Computed values

r²SCAN gives Ni$_2$NpS$_4$Tl$_2$ (C2/m) a mean electron effective mass of 2.90 m_e.
r2SCAN+rVV10 predicts that PdIn3Sn (C2221) (no spin) has a formation energy of -0.25 eV/atom.
LDA gives AuIrPtTi (Pmmm) a volume of 14.8 Å³/atom.
r2SCAN and r2SCAN+rVV10 predicts that CuTe$_2$Y (P3m1) (remark: signs depend on the cell's orientation) has a Pockels coefficient (r22) of -2.33 pm/V, a Pockels coefficient (r33) of 2.28 pm/V, a Pockels coefficient (r51) of 1.79 pm/V and a Pockels coefficient (r13) of 0.66 pm/V.
GGA-PBEsol predicts that GePdPtSi (Pmn2$_1$) has a lowest optical phonon at the zone centre (negative if imaginary) of 67.35 cm⁻¹, an electron-phonon coupling constant λ of 0.376 and an electrons' mean free path at 300 K of 8.084 nm.
r²SCAN gives CeZn$_3$(100) surface (Pnma) (outermost layer Zn, subsurface Zn and CeZn) a surface energy of 1.16 J/m2.
GGA-PBEsol predicts that AlGaS$_2$SeTeZn (P1) (remark: doubtful) has a mean electron effective mass of 0.20 m_e.
r²SCAN predicts that CoNi$_3$Pt$_2$ (C2/m) has a shear modulus of 98 GPa and a Young's modulus of 257 GPa.
HSE06 gives Cu$_2$S$_4$V (P$\bar{4}$2m) a sizes of the largest moments within atomic spheres (Cu) of 0.17 μB, a sizes of the largest moments within atomic spheres (V) of 0.15 μB and a sizes of the largest moments within atomic spheres (S) of 0.13 μB.
r2SCAN+rVV10 gives Y8CN3 (R-3m) a states at the Fermi level of 0.51 per eV per atom.
r²SCAN predicts that a neutral vanadium vacancy (Vac$_{\mathrm{V}}$) in Ge$_3$V$_5$ (P6$_3$/mcm) (Wyckoff position 4d (1/3, 2/3, 0), V-rich conditions) has a formation energy of 1.59 eV.
GGA-PBEsol predicts that CaHMgP (R$\bar{3}$m) (+2% (0001) biaxial strain) has a volume of 18.6 Å³/atom.